Calculated properties

With r²SCAN+rVV10, we obtain for CuHg2AlSe4 in No. 82 an energy above hull of 7 meV/atom, a cohesive energy of 3.01 eV/atom, a density of 6.75 g/cm³ and a formation energy with spin-orbit coupling of -0.493 eV/atom.

With r²SCAN+rVV10, we obtain for LaAgSe2 in P21/c an energy above hull of 0.0 meV/atom, a cohesive energy of 4.73 eV/atom and a density of 6.74 g/cm³.

With r²SCAN+U, we obtain for CrNpF6 in No. 12 an energy above hull of 99 meV/atom and a density of 5.09 g/cm³.

With r²SCAN+rVV10, we obtain for K3Nd3PaS8 in No. 166 (remark: 4f levels left out) an energy above hull of 26 meV/atom, a density of 3.94 g/cm³, a net moment without 4f moments of 1 μB per formula unit and a formation energy with spin-orbit coupling of -2.075 eV/atom.